DFT results

Ti4VRh3 in I4/mmm, No. 139 by r2SCAN meta-GGA => ΔH_f -0.68 eV/atom
Ba2Pd in P6_3mc, No. 186 by r2SCAN+rVV10 => ΔH_f -0.41 eV/atom
TmAc2ScS6 in P2_1/c, No. 14 by r2SCAN meta-GGA => ΔH_f -2.47 eV/atom
MgIrSn2 in Cmcm, No. 63 by r2SCAN meta-GGA => ΔH_f -0.35 eV/atom
RbKBaSnI6 in R3, No. 146 by r2SCAN meta-GGA => ΔH_f -1.58 eV/atom
Zn4TeS3 in Pmn2_1, No. 31 by r2SCAN+rVV10 => ΔH_f -0.83 eV/atom
La2FeRuGe2 in P2_1/m, No. 11, superlattice period 2 + 2 by r2SCAN meta-GGA => ΔH_f -0.54 eV/atom
Sn4GeS5 in I4, No. 79 by HSE06 hybrid DFT => ΔH_f -0.31 eV/atom